KNa2Te [R3m]; r2SCAN+rVV10 (remark: the magnetic order is undecided); magnetic moment 0.85 μB per formula unit